Computed values

formula & symmetry & system & theory & remark & result \\
\hline
Pd$_{12}$Au$_3$Bi & P4/mmm & - & r2SCAN & - & distance to the convex hull 13 meV/atom; cohesive energy per atom 3.97 eV per atom; electronic density of states at the Fermi level N(E$_F$) 1.00 per eV per atom; bare Sommerfeld coefficient 37.6 mJ/(mol K²); theoretical density 13.52 g/cm3; formation enthalpy with spin-orbit coupling -0.097 eV per atom \\
TiTe$_2$ & P6$_3$/mmc & - & PBEsol+DMFT & - & linear specific heat coefficient γ 3.942 mJ/(mol K²) \\
As$_{25}$S$_5$Se$_{70}$ glass & - & - & r²SCAN+rVV10 & a learned potential made the glass & vibrational entropy at 300 K 5.12 k_B per atom; ZPE 26.3 meV/atom \\
Na2Mn(SO4)2·2H2O & P21/c & - & r²SCAN+U & - & isochoric molar heat capacity at 50 K 61 J/(mol K); isochoric molar heat capacity at 100 K 139 J/(mol K); isochoric molar heat capacity at 200 K 226 J/(mol K); isochoric molar heat capacity at 298 K 283 J/(mol K); isochoric molar heat capacity at 600 K 374 J/(mol K); isochoric molar heat capacity at 1000 K 418 J/(mol K) \\
WTeSe & P-3m1 & - & r²SCAN+rVV10 & - & vibrational contribution to the entropy at 50 K 10.8 J/(mol K); vibrational contribution to the entropy at 100 K 34.5 J/(mol K); vibrational contribution to the entropy at 200 K 74.4 J/(mol K); vibrational contribution to the entropy at 298 K 101.7 J/(mol K); vibrational contribution to the entropy at 600 K 152.4 J/(mol K); vibrational contribution to the entropy at 1000 K 190.2 J/(mol K) \\
Sc$_3$TlB & Pm-3m & - & r2SCAN & - & isochoric molar heat capacity at 50 K 38.5 J/(mol K); isochoric molar heat capacity at 100 K 70.5 J/(mol K); isochoric molar heat capacity at 200 K 99.5 J/(mol K); isochoric molar heat capacity at 298 K 111.0 J/(mol K); isochoric molar heat capacity at 600 K 121.0 J/(mol K); isochoric molar heat capacity at 1000 K 123.0 J/(mol K) \\
HfFeBC & P4/nmm & - & PBEsol+DMFT & not the ground state & linear specific heat coefficient γ 12.364 mJ/(mol K²) \\
Sc6O & P-31m & - & r2SCAN & - & distance to the convex hull 17 meV/atom; cohesive energy per atom 4.76 eV per atom; electronic density of states at the Fermi level N(E$_F$) 0.78 per eV per atom; bare Sommerfeld coefficient 12.95 mJ/(mol K²); theoretical density 3.24 g/cm3 \\
LaSc$_2$ & R-3m & - & r2SCAN & - & distance to the convex hull 80 meV/atom; cohesive energy per atom 3.92 eV per atom; electronic density of states at the Fermi level N(E$_F$) 1.30 per eV per atom; bare Sommerfeld coefficient 9.18 mJ/(mol K²); theoretical density 4.50 g/cm3 \\
Ba$_6$Al$_2$O$_8$(O$_2$) & I4/m & temperature: 300 & PET-MAD, anharmonic (SCPH), at 300 K, on a structure that the potential relaxed and DFT didn't & - & equilibrium volume at 300 K (SCPH, MLIP) 17.74 A^3/atom; vibrational entropy at 300 K from SCPH with a machine-learning potential 477 J/(mol K) \\
Mg$_2$Pd$_5$Ag & I4/mmm & - & r2SCAN & - & distance to the convex hull 19 meV/atom; cohesive energy per atom 3.79 eV per atom; electronic density of states at the Fermi level N(E$_F$) 0.68 per eV per atom; bare Sommerfeld coefficient 12.80 mJ/(mol K²); theoretical density 9.22 g/cm3 \\
doubly substituted CuGa$_2$ (Cu → Zn at 1 of 7 Cu sites, Ga → Sb at 3 of 14 Ga sites) & - & - & r2SCAN & it fails the test of stability & relative volume change upon formation from the pure elements -4.29 %; formation enthalpy 0.00736 eV/atom; energy above the convex hull of competing phases 0.13 eV/atom \\
Y5Mg2Ni2 & Cmce & - & r2SCAN & - & distance to the convex hull 94 meV/atom; cohesive energy per atom 3.83 eV per atom; electronic density of states at the Fermi level N(E$_F$) 0.78 per eV per atom; bare Sommerfeld coefficient 16.56 mJ/(mol K²); theoretical density 4.40 g/cm3 \\
TaV$_5$Ga$_6$ & P2/m & - & r2SCAN & - & distance to the convex hull 53 meV/atom; cohesive energy per atom 4.29 eV per atom; electronic density of states at the Fermi level N(E$_F$) 0.49 per eV per atom; bare Sommerfeld coefficient 13.8 mJ/(mol K²); theoretical density 8.06 g/cm3; formation enthalpy with spin-orbit coupling -0.257 eV per atom \\
Pd3P & Pnma & - & PBEsol, harmonic & - & ω$_{upper}$/ω$_{lower}$ for the first phonon band gap (PBEsol, 1 if none) 1.3; phonon zero-point energy (ZPE) with the PBEsol functional 32.4 meV/atom; vibrational entropy at 298 K (PBEsol) 138.8 J/(mol K) \\
TmCoO3 & Pnma & - & r²SCAN+U & - & isochoric molar heat capacity at 50 K 12.0 J/(mol K); isochoric molar heat capacity at 100 K 32.5 J/(mol K); isochoric molar heat capacity at 200 K 70.0 J/(mol K); isochoric molar heat capacity at 298 K 92.0 J/(mol K); isochoric molar heat capacity at 600 K 114.5 J/(mol K); isochoric molar heat capacity at 1000 K 121.0 J/(mol K) \\